DFT results

r2SCAN and HSE06 predicts that Y3MnAlS7 [P63, no. 173] has a frequency of the strongest IR mode of 197 cm^-1, an integrated molar absorption coefficient of the strongest IR band of 1278 km/mol, a total IR intensity of 6511 km/mol and a largest ω_LO among the polar modes of 499 cm^-1.

DFT (r2SCAN) predicts that Y2Ag3BiS6 [C2/m] has a frequency of the strongest IR mode of 152 cm^-1, an integrated molar absorption coefficient of the strongest IR band of 1659 km/mol, a total IR intensity of 6521 km/mol and a largest ω_LO among the polar modes of 288 cm^-1.

r2SCAN+rVV10 and r2SCAN predicts that RbCdAuS2 [Pcca, no. 54] has a frequency of the strongest IR mode of 202 cm^-1, an integrated molar absorption coefficient of the strongest IR band of 274 km/mol, a total IR intensity of 757 km/mol and a largest ω_LO among the polar modes of 349 cm^-1.

r2SCAN+U and HSE06 gives Y2VO5 [C2/c, no. 15] a frequency of the strongest IR mode of 509 cm^-1, an integrated molar absorption coefficient of the strongest IR band of 1132 km/mol, a total IR intensity of 8066 km/mol and a largest ω_LO among the polar modes of 880 cm^-1.

DFT (r2SCAN) predicts that Au2S [Pn-3m, no. 224] has a frequency of the strongest IR mode of 96 cm^-1, an integrated molar absorption coefficient of the strongest IR band of 5.01 km/mol, a total IR intensity of 7.37 km/mol and a largest ω_LO among the polar modes of 399 cm^-1.

r2SCAN+U and HSE06 gives Mg2MnSnO6 [R3, no. 146] a frequency of the strongest IR mode of 466 cm^-1, an integrated molar absorption coefficient of the strongest IR band of 2134 km/mol, a total IR intensity of 8751 km/mol and a largest ω_LO among the polar modes of 750 cm^-1.